Compound & Symmetry & Functional & Remark & Shear modulus (Hill average) [GPa] & Young's modulus (Hill average) [GPa] & Highest zone-centre vibration of the computed cell [cm⁻¹] & Poisson's ratio (Hill average) & Longitudinal speed of sound in a polycrystal [km/s] & Transverse speed of sound in a polycrystal [km/s] \\
\hline
orthorhombic Fe$_5$Sn$_2$Si & Cmmm, orthorhombic & PET-OMat-S (machine-learned potential) & not the ground state & 43.18 & 91.20 & 293.9 & 0.056 & 3.305 & 2.266 \\